Computed values

Task: estimate the r²SCAN+rVV10 result for YTlO2Br2 (No. 71).
Answer: volume of the conventional unit cell 595.7 Å³, number of atoms in the cell 24 and volume per atom 24.82 Å³

Task: estimate the PBEsol result for InAlP2 (indium aluminum phosphide) (No. 31).
Answer: conventional cell volume 181.9 Å³ and number of formula units Z 2

Q: What does PBEsol give for Ti3ZrSO7 (No. 8)?
A: The conventional cell volume (24 atoms) is 312.1 Å³.

Task: estimate the r²SCAN result for the Mg-Y-Pd compound Mg2YPd2 (No. 139).
Answer: volume of the conventional unit cell 201.1 Å³ and number of atoms in the cell 10